Simulation summary

SrGaGe (space group P3m1)
functional: r²SCAN
real part of the dielectric function at 633 nm: 13
ε″(633 nm): 13

CaNiCuZn (space group R3m, no. 160)
functional: r²SCAN
real part of the dielectric function at 633 nm: -7.9
ε″(633 nm): 12

BaPd2Ga2Al (space group Cmcm)
functional: r²SCAN
real part of the dielectric function at 633 nm: -4.3
ε″(633 nm): 15

ScCu₃ (space group Pm3̄n, no. 223)
functional: r²SCAN
real part of the dielectric function at 633 nm: 3.3
ε″(633 nm): 48

PaSiB (space group P6̄m2, no. 187)
functional: r²SCAN
real part of the dielectric function at 633 nm: 1.4
ε″(633 nm): 16

MgNi2IrC (space group P4/mmm)
functional: r²SCAN
real part of the dielectric function at 633 nm: 1.3
ε″(633 nm): 18

ScW5Mo6 (space group Immm)
functional: r²SCAN
real part of the dielectric function at 633 nm: -2.2
ε″(633 nm): 25

MgMnCu₄ (space group F4̄3m, no. 216)
functional: r²SCAN
real part of the dielectric function at 633 nm: -12
ε″(633 nm): 11

V₁₂Rh₃Ga (space group Pmmm, no. 47)
functional: r²SCAN
real part of the dielectric function at 633 nm: -9.9
ε″(633 nm): 40

Hf₄GaAlC₂ (space group P6̄m2, no. 187)
functional: r²SCAN
real part of the dielectric function at 633 nm: 0.98
ε″(633 nm): 17

La₃Cu₂Au₄ (space group C2/m, no. 12)
functional: r²SCAN
real part of the dielectric function at 633 nm: -9.2
ε″(633 nm): 6.8

LaCuGe2 (space group Cmcm)
functional: r²SCAN
real part of the dielectric function at 633 nm: -1.8
ε″(633 nm): 22

AuP₂ (space group Cmmm, no. 65)
functional: r²SCAN
real part of the dielectric function at 633 nm: -1.4
ε″(633 nm): 10

Sc₈C₃OS₃ (space group R3̄m, no. 166)
functional: r²SCAN
real part of the dielectric function at 633 nm: 7.7
ε″(633 nm): 5.4

LaAuSn (space group P6₃mc, no. 186)
functional: r²SCAN
real part of the dielectric function at 633 nm: -7.8
ε″(633 nm): 23

HfZr4 (space group Imma)
functional: r²SCAN
real part of the dielectric function at 633 nm: -2.1
ε″(633 nm): 24

Ca₂Pt₄CuGe₃ (space group P4̄m2, no. 115)
functional: r²SCAN
real part of the dielectric function at 633 nm: -7.5
ε″(633 nm): 14

TiNiCu (space group Pnma, no. 62)
functional: r²SCAN
real part of the dielectric function at 633 nm: 13
ε″(633 nm): 22

PtGeTe (space group Pmn21)
functional: r²SCAN
real part of the dielectric function at 633 nm: 15
ε″(633 nm): 27

Y₃PTe₂ (space group C2/m, no. 12)
functional: r2SCAN+rVV10
real part of the dielectric function at 633 nm: 2.6
ε″(633 nm): 4.3

LaPd₄Ag (space group F4̄3m, no. 216)
functional: r²SCAN
real part of the dielectric function at 633 nm: 1.1
ε″(633 nm): 18

LaYRh2Ga2 (space group P-3m1)
functional: r²SCAN
real part of the dielectric function at 633 nm: -1.9
ε″(633 nm): 17

Ti₂MoZn (space group P4/mmm, no. 123)
functional: r²SCAN
real part of the dielectric function at 633 nm: 5.9
ε″(633 nm): 31

Sc₃PSe₂ (space group Immm, no. 71)
functional: r²SCAN
real part of the dielectric function at 633 nm: 1.6
ε″(633 nm): 3.6

Zr3AuIn2 (space group P4/mmm)
functional: r²SCAN
real part of the dielectric function at 633 nm: 0.48
ε″(633 nm): 15

Ca6In5Ga (space group Cmmm)
functional: r²SCAN
real part of the dielectric function at 633 nm: -11
ε″(633 nm): 11

MgNi₂RhB (space group P4/mmm, no. 123)
functional: r²SCAN
real part of the dielectric function at 633 nm: -11
ε″(633 nm): 21

NbBS (space group R-3m)
functional: r2SCAN+rVV10
real part of the dielectric function at 633 nm: 14
ε″(633 nm): 9.2

Sr3In2Ga9 (space group Immm)
functional: r²SCAN
real part of the dielectric function at 633 nm: -3.6
ε″(633 nm): 27

TaMoSb (space group P4/nmm, no. 129)
functional: r2SCAN+rVV10
real part of the dielectric function at 633 nm: 9.2
ε″(633 nm): 31

MgNb₂Ni₉ (space group P4/mmm, no. 123)
functional: r²SCAN
real part of the dielectric function at 633 nm: 0.57
ε″(633 nm): 43

Ti2Ni2PtCuAl2 (space group P-4m2)
functional: r²SCAN
real part of the dielectric function at 633 nm: 6.8
ε″(633 nm): 13